Calculated properties

DFT (r2SCAN) predicts that monoclinic Zr$_{4}$CoNiBi$_{2}$ (Pm) has a calculated fundamental gap including spin–orbit effects of 0.00 eV.
hybrid DFT (HSE06) predicts that rhombohedral Cs$_{2}$HgP$_{2}$S$_{6}$ (R$\bar{3}$m) has a calculated fundamental gap including spin–orbit effects of 0.00 eV.
DFT (r2SCAN) gives BaInGa2Sn (Imm2) a calculated fundamental gap including spin–orbit effects of 0.00 eV.
DFT (r2SCAN) predicts that monoclinic MgIn$_{3}$Sn (P2$_{1}$/c) has a calculated fundamental gap including spin–orbit effects of 0.00 eV.
hybrid DFT (HSE06) gives a randomly substituted solid solution of Sr$_{0.65}$Ca$_{0.35}$MoO$_{4}$ (I4$_{1}$/a) a calculated fundamental gap including spin–orbit effects of 5.10 eV and a calculated band gap bowing parameter of 0.08 eV.
hybrid DFT (HSE06) gives monoclinic Li$_{8}$Hf$_{3}$TiN$_{8}$ (Pm) a calculated fundamental gap including spin–orbit effects of 2.53 eV.
r2SCAN+rVV10 predicts that orthorhombic Bi$_{2}$CuZrS$_{5}$ (Cmc2$_{1}$) has a calculated fundamental gap including spin–orbit effects of 0.00 eV.
DFT (r2SCAN) predicts that ordered Hf0.5Ti0.5Ga (I4_1md) has a calculated fundamental gap including spin–orbit effects of 0.00 eV.
r2SCAN+rVV10 gives orthorhombic Li$_{2}$PtBr$_{5}$ (Cmcm) a calculated fundamental gap including spin–orbit effects of 0.00 eV.
DFT (r2SCAN) gives rhombohedral Hf$_{2}$FeCo$_{3}$ (R$\bar{3}$m) a calculated fundamental gap including spin–orbit effects of 0.00 eV.
DFT (r2SCAN) predicts that orthorhombic PrRe$_{4}$Si$_{2}$ (Cmmm) (remark: 4f levels left out) has a calculated fundamental gap including spin–orbit effects of 0.00 eV.
hybrid DFT (HSE06) gives monoclinic Ba$_{2}$AlSbAs (P2$_{1}$/m) a calculated fundamental gap including spin–orbit effects of 0.00 eV.
DFT (r2SCAN) gives monoclinic Ba$_{6}$MgAu$_{3}$ (P2$_{1}$/m) a calculated fundamental gap including spin–orbit effects of 0.00 eV.
DFT (r2SCAN) gives monoclinic Mn$_{2}$Pd$_{8}$Te (C2/m) a calculated fundamental gap including spin–orbit effects of 0.00 eV.
DFT (r2SCAN) gives monoclinic Sc$_{8}$SbTe$_{3}$ (Pm) a calculated fundamental gap including spin–orbit effects of 0.00 eV.
DFT (r2SCAN) predicts that tetragonal NiRh$_{2}$Ir (P4mm) has a calculated fundamental gap including spin–orbit effects of 0.00 eV.
DFT (r2SCAN) gives tetragonal ScHfAg$_{4}$ (P4/mmm) a calculated fundamental gap including spin–orbit effects of 0.00 eV.
r2SCAN+rVV10 predicts that hexagonal KMo$_{3}$Te$_{3}$ (P6$_{3}$/m) has a calculated fundamental gap including spin–orbit effects of 0.00 eV.
DFT (r2SCAN) predicts that WCrIr6 (P-6m2) has a calculated fundamental gap including spin–orbit effects of 0.00 eV.
DFT (r2SCAN) gives tetragonal Pd$_{6}$AuAl (P4/mmm) a calculated fundamental gap including spin–orbit effects of 0.00 eV.
DFT (r2SCAN) gives tetragonal ThOsSi$_{3}$ (I4mm) a calculated fundamental gap including spin–orbit effects of 0.00 eV.
hybrid DFT (HSE06) predicts that a random mixed crystal of CuGa0.125B0.875Se2 (I-42d) has a calculated fundamental gap including spin–orbit effects of 2.42 eV.
hybrid DFT (HSE06) predicts that a randomly substituted solid solution of Cu$_{2}$CdGeTe$_{3}$Se (I$\bar{4}$2m) has a calculated fundamental gap including spin–orbit effects of 0.55 eV, a calculated band gap bowing parameter of 0.25 eV and a bowing parameter b (with SOC) of 0.45 eV.
hybrid DFT (HSE06) gives a random alloy of LaV0.25As0.75O4 (P21/c) a calculated fundamental gap including spin–orbit effects of 5.40 eV.